Within revPBE, wurtzite Si<sub>0.5</sub>Ge<sub>0.5</sub> in P6<sub>3</sub>mc, no. 186 is found to have a unit cell volume (4 atoms) of 89.76 Å³.
L12 Ir<sub>3</sub>Sc in Pm-3m, no. 221 was studied in r2SCAN, where its conventional cell volume (Z = 1) equals 60.16 Å³.
SnCs<sub>2</sub>Cl<sub>4</sub>Br<sub>2</sub> in I4/mmm, no. 139 was studied in SCAN0, where its unit cell volume equals 589.1 Å³ and its number of formula units Z equals 2.
Within r2SCAN+rVV10, NaSbSe<sub>2</sub> in R-3m, no. 166 is found to have a unit-cell volume (hexagonal axes) of 304.4 Å³ and a number of atoms in the cell of 12.
Within r2SCAN, ZnSiP<sub>2</sub> in P-4m2, no. 115 is found to have a conventional cell volume (4 atoms) of 75.48 Å³.
Within PBEsol, Co<sub>5</sub>Rh<sub>3</sub> in I-4m2, no. 119 is found to have a conventional cell volume of 186.8 Å³ and a number of atoms in the cell of 16.
rock-salt NbC was studied in PBE, where its unit cell volume equals 89.80 Å³ and its number of atoms in the cell equals 8.
wurtzite AlN in P63mc was studied in LDA, where its conventional cell volume equals 40.85 Å³ and its number of atoms in the cell equals 4.